First-principles data

At the r2SCAN level, Au4In2Sn3BiSb2 (space group I-42m) shows a lowest optical phonon at the zone centre (negative if imaginary) of 23.72 cm⁻¹.

At the r2SCAN level, huntite-type TbAl₃(BO₃)₄ shows a rms displacement along one axis at 0 K (Tb) of 0.032 Å, a rms displacement along one axis at 0 K (Al) of 0.042 Å, a rms displacement along one axis at 0 K (B) of 0.049 Å and a rms displacement along one axis at 0 K (O) of 0.052 Å.

At the r2SCAN level, the NbB/InGaP₂ (110) interface shows an interface energy of 1.08 J/m².

At the r2SCAN level, Sc₄RuCu₂Al (space group R3̄m) shows a mean Bader charge (Sc) of 1.45 e, a mean Bader charge (Ru) of -2.20 e, a mean Bader charge (Cu) of -1.22 e and a mean Bader charge (Al) of -1.17 e.

At the r2SCANh level, CuHg2Cd8MoTe8Se4 (space group Cm) shows a volume of 31.7 Å³/atom.

According to DD-RSH-CAM, a bismuth-on-zinc substitution (Bi_Zn) in ZnInGaO₄ (space group R3m) (remark: further charges may be stable) has a zero phonon line (electron capture at charge +2) of 2.30 eV, a relaxation energy (electron capture at charge +2) of 0.86 eV, a mean phonon energy (electron capture at charge +2) of 67 meV, a lower bound on the Huang Rhys factor (electron capture at charge +2) of 12.8, a classical barrier to nonradiative capture (electron capture at charge +2) of 0.60 eV and an emission peak if radiative (electron capture at charge +2) of 1.44 eV.

According to r2SCAN+rVV10 with HSE06 band edges, Fm3̄m GeTe (100)/Fm3̄m AgCl (100) has a valence offset (film less substrate) of 1.20 eV and a conduction offset (film less substrate) of -0.88 eV.

According to PBEsol, Ta₂C (space group P3̄1m) has an energy of formation of -0.62 eV/atom. In experiments on Ta2C (P-3m1), the formation enthalpy is -203 kJ/mol, or -0.7013 eV/atom (298 K).